Simulation summary

Task: estimate the r²SCAN result for In2IrO6 (Pnnm).
Answer: me*[001] 2.1 m_e, electron effective mass me* along the b direction 2.8 m_e and a-axis electron effective mass 4.7 m_e

Task: estimate the r²SCAN with HSE06 band edges result for low carnegieite (AlNaO4Si) (remark: only lower bounds).
Answer: depth of the n-type pinning level below EC 0.40 eV

Task: estimate the r²SCAN result for a neutral Al monovacancy in Heusler AlHfNi2 (No. 225) (32 atoms per supercell).
Answer: density of states within about 0.4 eV of the Fermi energy 0.630 states/eV per atom

Q: What does r²SCAN+rVV10 give for monoclinic La4N2S3 (No. 12) (T = 300 K)?
A: The median free path of the heat carriers is 47 nm, the median phonon group velocity (heat-carrying modes) is 2.3 km/s and the median relaxation time τ of the heat carriers is 19 ps.

Q: What does r²SCAN give for Rb2SrAs2O7 (C2/c)?
A: The me* is 0.49 m_e.

Task: estimate the r²SCAN result for monoclinic InN4NbW (No. 8).
Answer: volume 13 Å^3/atom

Task: estimate the r²SCAN+rVV10 with HSE06 band edges result for a H interstitial in monoclinic GePdS2Se (No. 12) (in the growth regime where the defect forms most readily) (remark: further charges may be stable).
Answer: E_form (EF at midgap) 1.14 eV

Q: What does HSE give for monoclinic InO6OsSr2 (No. 14)?
A: The computed direct band gap is 2.55 eV.

Q: What does r²SCAN+rVV10 give for monoclinic Se4Te3Y4 (No. 12)?
A: The ∂Eg/∂p is -64.4 meV/GPa, the computed dE_g/d ln V is 3.27 eV, the computed derivative of the smallest direct gap with respect to ln V is 3.48 eV and the incompressibility K is 50.8 GPa.

Q: What does r²SCAN give for K2InSn2Cl7 (Imm2)?
A: The r2SCAN gap without SOC is 2.45 eV.

Q: What does HISS give for rhombohedral BaISbSr (No. 160)?
A: The computed minimum direct band gap is 2.045 eV, the hole effective mass mh* harmonically averaged over directions is 0.647 m_e, the arithmetic mean of the Voigt and Reuss shear moduli is 12.94 GPa, the Young's modulus (Voigt–Reuss–Hill average) is 32.56 GPa, the elastic tensor component C11 is 44.58 GPa and the elastic tensor component C12 is 14.78 GPa.

Task: estimate the GGA-PBEsol result for ZnSc4Ge3O4 (P-4m2).
Answer: calculated density 4.76 g/cm³, E_hull (compound itself excluded from the hull) 111 meV per atom and DOS at EF 0.24 per eV per atom

Q: What does LDA give for tetragonal BrCl3Cs2Sn (No. 107) (remark: doubtful)?
A: The frequency of the lowest Γ-point optical mode (negative values denote imaginary frequencies) is -36.24 cm-1.

Q: What does HSEsol give for orthorhombic PdSn2Sr (No. 63)?
A: The volume is 25 Å^3/atom.

Task: estimate the r²SCAN with HSE06 band edges result for a Mg monovacancy in orthorhombic LaMg2N4Nb (No. 31) (in the growth regime where the defect forms most readily).
Answer: formation energy in the +3 charge state with the Fermi level at the valence band maximum 2.12 eV, formation energy in the 0 charge state with the Fermi level at the valence band maximum 5.06 eV and formation energy in the -2 charge state with the Fermi level at the valence band maximum 6.83 eV

Q: What does r²SCAN give for monoclinic Ni3P2 (No. 12)?
A: The formation enthalpy is -0.4 eV per atom.

Q: What does HSE give for orthorhombic Ir3Mg (No. 65) (lattice parameters set to Ir3Zn values)?
A: The computed band gap Eg is 0.0 eV.

Q: What does r²SCAN give for an isolated Pt solute atom in trigonal Sc2C (discandium carbide) (No. 164)?
A: The Pt solution energy E_sol is -0.84 eV, the Pt solution enthalpy at saturation is 2.30 eV, the Pt impurity relaxation volume Ω_rel is 10.5 Å^3 and the Pt–vacancy binding energy is 0.01 eV.

Task: estimate the r²SCAN+rVV10 result for tetragonal Ba2Bi2SSr2 (No. 139).
Answer: magnitude of e²qQ/h at the Sr site 84.2 MHz, maximum strontium nuclear quadrupole resonance (NQR) frequency 14.0 MHz, Vzz(Bi) -19.8 ×10²¹ V/m², EFG asymmetry parameter η at the Bi site 0.00, magnitude of e²qQ/h at the Bi site 202 MHz and maximum bismuth nuclear quadrupole resonance (NQR) frequency 33.6 MHz

Task: estimate the HSE result for monoclinic Na2S2ScSe2Y (No. 10).
Answer: polycrystalline longitudinal sound velocity 4.910 km/s, transverse sound velocity vt of the polycrystalline aggregate 2.910 km/s and elastic-constant Debye temperature TD 337.7 K

Task: estimate the LDA result for triclinic As4Cd3P4Zn (No. 1).
Answer: hole effective mass mh* harmonically averaged over directions 0.193 m_e and ΔH_mix relative to CdAsP (I212121) and ZnAsP (I212121) 5.785 meV per atom

Task: estimate the r²SCAN+U+rVV10 result for cubic Cl6MoNaRb2 (No. 225).
Answer: formation enthalpy -1.9 eV per atom

Q: What does r²SCAN give for hexagonal Ga2Pd6Sb (No. 189)?
A: The plasma frequency ωp is 4.98 eV, the √⟨v_F²⟩ is 6.52 ×10⁵ m/s, the ρλ is 13.9 ×10⁻¹⁶ Ω m², the smallest intraband plasma frequency is 4.84 eV, the highest plasma frequency ωp in any direction is 5.26 eV and the resistivity × MFP along the best axis is 12.0 ×10⁻¹⁶ Ω m².

Task: estimate the HSE result for cubic F12Li3TlZn4 (No. 204).
Answer: computed direct band gap 6.09 eV, computed band gap including spin-orbit coupling 5.74 eV and computed minimum direct band gap with spin-orbit coupling 5.99 eV

Q: What does HSE give for rhombohedral CaNi4O8 (No. 166) (remark: doubtful: it includes the strain energy of another functional's geometry)?
A: The formation enthalpy is -1.3 eV per atom.

Q: What does GGA-PBEsol give for cubic F6K2MnV (No. 225)?
A: The frequency of the lowest Γ-point optical mode (negative values denote imaginary frequencies) is -49.77 cm-1.

Q: What does r²SCAN give for Y2CoSn2 (C2/m)?
A: The density of states at the Fermi level is 0.42 per eV per atom.

Q: What does r²SCAN+rVV10 give for P213 CoSi(110) on Pnma Cr3C(011)?
A: The work of separation is 4.42 J/m^2, the minimum distance across the interface d_min is 1.90 angstrom and the work function difference (film minus the substrate) is 0.48 eV.

Task: estimate the r²SCAN with HSE06 band edges result for an Ag monovacancy in tetragonal Ag2BeGeSe4 (No. 82) (on the 2a site, fractional coordinates 0, 0, 0).
Answer: (0/-1) acceptor level above the valence band 0.06 eV and (0/-1) acceptor level below the conduction band 1.64 eV

Task: estimate the HSE result for tetragonal AgAuBeSiTe4 (No. 82).
Answer: computed direct band gap 1.32 eV, calculated density 6.40 g/cm³ and E_hull (compound itself excluded from the hull) 26 meV per atom

Task: estimate the r²SCAN+D3(BJ) result for Zn-site Bi (6-fold site) in tetragonal dizinc titanate (1/8 substitution).
Answer: net μ_spin per cell 1 μB and largest local spin magnetic moment μ_spin 0.429 μB

Task: estimate the TASK result for rhombohedral ErAlO3 (erbium orthoaluminate) (No. 167).
Answer: computed band gap Eg 1.9 eV